r2SCAN-L gives YbLiSi (P-6m2) a DOS near E$_F$ (about ±0.2 eV) of 0.522 states/eV per atom.